formula; symmetry; theory; result
orthorhombic Bi3AsO7; C2221; r2SCAN shifted to the HSE06 gap; "a-axis refractive index at 589 nm 2.48; nb(589 nm) 2.53; refractive index at 589 nm for light polarized along c 2.52"
trigonal CaMg2MnH8; P-3m1; r2SCAN shifted to the HSE06 gap; "ordinary index no at 589 nm (E ⊥ c) 2.19; refractive index at 589 nm for light polarized along c 2.04"
monoclinic MnFeNb4O12; P21; r2SCAN+U shifted to the HSE06 gap; "n at 589 nm along the indicatrix axis 3° from the crystallographic c axis 2.35; refractive index at 589 nm for light polarized almost perpendicular to the bc plane 2.45; nb(589 nm) 2.48"
trigonal RaBAsO5; P3121; r2SCAN shifted to the HSE06 gap; "ordinary index no at 589 nm (E ⊥ c) 1.71; refractive index at 589 nm for light polarized along c 1.73"
monoclinic RbTl2SbO4; Cm; r2SCAN shifted to the HSE06 gap; "refractive index for 589 nm light polarised at an angle of 21° to the a-axis 2.04; n at 589 nm along the indicatrix axis 60° from the crystallographic c axis 2.11; nb(589 nm) 2.12"
CaHgCdF6; P42nm; r2SCAN shifted to the HSE06 gap; "ordinary index no at 589 nm (E ⊥ c) 1.54; refractive index at 589 nm for light polarized along c 1.57"
rhombohedral Na2TlAgF6; R3; r2SCAN shifted to the HSE06 gap; "ordinary index no at 589 nm (E ⊥ c) 1.61; refractive index at 589 nm for light polarized along c 1.62"
triclinic GaH4Br; P1; r2SCAN+rVV10 shifted to the HSE06 gap; "n at 589 nm along the indicatrix axis 12° from the crystallographic c axis 1.79; refractive index for 589 nm light polarised at an angle of 28° to the a-axis 2.04; refractive index n at 24° from [010] (λ = 589 nm) 2.08"
monoclinic Rb4SnO3; Cc; r2SCAN+rVV10 shifted to the HSE06 gap; "nb(589 nm) 1.98; refractive index for 589 nm light polarised at an angle of 17° to the a-axis 2.02; n at 589 nm along the indicatrix axis 41° from the crystallographic c axis 2.06"
tetragonal ZnRuTeO6; P42nm; r2SCAN shifted to the HSE06 gap; "ordinary index no at 589 nm (E ⊥ c) 2.48; refractive index at 589 nm for light polarized along c 2.82"
orthorhombic MgCoSnO4; Imma; r2SCAN+U shifted to the HSE06 gap; "a-axis refractive index at 589 nm 1.89; nb(589 nm) 1.92; refractive index at 589 nm for light polarized along c 1.91"
Cs3AgMn2Br8; P-3m1; r2SCAN+U+rVV10 shifted to the HSE06 gap; "ordinary index no at 589 nm (E ⊥ c) 1.80; refractive index at 589 nm for light polarized along c 1.84"
orthorhombic RbPbCuF6; Imma; r2SCAN shifted to the HSE06 gap; "a-axis refractive index at 589 nm 1.99; nb(589 nm) 1.79; refractive index at 589 nm for light polarized along c 1.97"
In2AsP; P-4m2; r2SCAN+rVV10 shifted to the HSE06 gap; "ordinary index no at 589 nm (E ⊥ c) 3.60; refractive index at 589 nm for light polarized along c 3.59"
Li3PtIn3O8; R-3m; r2SCAN shifted to the HSE06 gap; "ordinary index no at 589 nm (E ⊥ c) 2.12; refractive index at 589 nm for light polarized along c 1.98"
InSe; C2/m; r2SCAN+rVV10 shifted to the HSE06 gap; "nb(589 nm) 2.85; n at 589 nm along the indicatrix axis 19° from the crystallographic c axis 3.11; refractive index for 589 nm light polarised at an angle of 13° to the a-axis 3.76"